Calculations on InPt9Ti2 [P4/mmm, no. 123] with PET-OMAD-S (machine-learned potential) yield a volume of the unit cell of 181.8 Å³, a number of formula units Z of 1 and a volume per atom of 15.15 Å³.
Calculations on LiHgOCl [Pmma] with r2SCAN+rVV10 yield a unit cell volume (Z = 4) of 285.6 Å³.